UPdAsH (P3m1) by DFT-r2SCAN => unit-cell volume (4 atoms) 63.96 Å³
Se (C2/c) by rev-vdW-DF2 => unit-cell volume (40 atoms) 1181 Å³